First-principles data

Calculations on strontium silver cobalt nitride (Sr2AgCoN2) (Pmmm) with Boltzmann equation in r2SCAN (remark: without scattering by spins) yield a ratio of the best direction's lattice thermal conductivity to the worst's at 300 K by the Boltzmann equation in r2SCAN of 6.80, a lattice thermal conductivity in its worst direction at 300 K by the Boltzmann equation in r2SCAN of 2.97 W/(m K) and a mean lattice thermal conductivity at 300 K by the Boltzmann equation in r2SCAN of 10.34 W/(m K).